Calculated properties

With r2SCAN+rVV10, we obtain for tetragonal TiAl3 (001) on top of orthorhombic Ir2Si (100) a W_sep of 5.81 J/m^2, a smallest cross-interface atomic separation of 2.34 Å and a contact potential difference Φ(TiAl3) − Φ(Ir2Si) of -0.276 eV.
Calculations on Ni5SnSi (P4/mmm, tetragonal) with DFT-r2SCAN yield a cell volume per atom of 12.3 Å³/atom.
Calculations on MgRh2Se4 (Fd-3m, cubic) with DFT-r2SCAN yield a high-frequency dielectric constant of 12.3, a lattice contribution to the static dielectric constant of 1.11, an index of refraction of 3.51, a birefringence δ of 0.000, a reflectivity below the band gap of 0.309 and an αel of 28.2 Å³ per formula unit.
With PBEsol+SOC, we obtain for TaTi2Si3C6 (P3m1, trigonal) (remark: doubtful: the average over energy may be far from the value at the Fermi level itself, and can even change the other way) a density of states within about 0.4 eV of the Fermi energy of 0.261 states/eV per atom.
With r2SCAN with HSE06 band edges, we obtain for a Tm-on-Ba substitution in barium aluminum niobate (Ba2AlNbO6) (Fm-3m, cubic) (remark: further charges may be stable) a N_unpaired (excluding 4f, q = +1) of 0.00 and a N_unpaired (excluding 4f, q = 0) of 1.
With DFT-r2SCAN, we obtain for antiperovskite Fe3PdN a B0 of 206 GPa.
Calculations on C10H10Cl2N2 (P-1, triclinic) with r2SCAN+rVV10 yield a number of electrons in occupied 2p states per C atom of 2.8, an occupied C 2p band centre relative to the VBM of -4.95 eV, a number of electrons in occupied 1s states per H atom of 0.7, an occupied H 1s band centre relative to the VBM of -5.24 eV, a number of electrons in occupied 2p states per N atom of 3.4 and an occupied N 2p band centre relative to the VBM of -4.21 eV.
With N12, we obtain for ZnSb2O6 (P-31m) a me* of 0.26 m_0.
Calculations on chalcopyrite CuGaTe2 (I-42d) with rev-vdW-DF2 yield a second-order elastic constant C33 of 69.8 GPa, a second-order elastic constant C44 of 32.4 GPa and a second-order elastic constant C66 of 32.8 GPa.
Calculations on an a-Al0.6Er0.4O1.5/GaN gate stack with DFT-r2SCAN (remark: a learned potential made the glass) yield a density of the insulating layer of 5.586 g/cm3 and an electronic contribution to the insulator's dielectric constant of 3.101.
Calculations on Cu6Ag (I4/mmm, tetragonal) with DFT-r2SCAN yield a distance between nearest copper atoms of 2.50 Å and a distance between nearest silver atoms of 2.65 Å.
With DFT-r2SCAN, we obtain for Hf on Al's site in amorphous MgAl2O4 (mean over sites) (remark: the same calculation in HSE06 failed its lab check; a learned potential made the glass) a trap level Et − Ev (1+/0) of 4.01 eV, a trap level Et − Ev (0/1-) of 4.05 eV and a trap level Et − Ev (1+/1-) of 4.03 eV.
With r2SCAN+rVV10, we obtain for ordered Mg0.5Zn0.5Se (Pmn21, orthorhombic) (at 300 K) a lattice thermal conductivity of 13 W/mK, a κL (isotopically pure) of 14 W/mK, a lattice thermal conductivity of a polycrystal with 100 nm grains of 6.2 W/mK, a lattice thermal diffusivity of 8.0 mm²/s, a heat capacity at constant volume (Cv) of 1.60 MJ/(m³ K) and a specific-heat-weighted anharmonic phonon linewidth in percent of frequency of 0.85.
Calculations on Mn3WO6 (R-3, rhombohedral) with Meep, on r2SCAN+U with the gap of HSE06 yield an extinction ratio of the wire grid at 365 nm of 9.7 dB and a pass-axis transmittance of the wire grid at 365 nm of 78 %.
With DFT-PBEsol, we obtain for Ag2Cu2TiS4 (I-42m, tetragonal) a computed Eg (direct) of 1.739 eV.
Calculations on copper diselenite (CuSe2O5) (Pbcn, orthorhombic) with DFT-r2SCAN yield a hull distance of 30 meV/atom, a cohesive energy of 3.64 eV per atom and a density ρ of 4.76 g/cm3.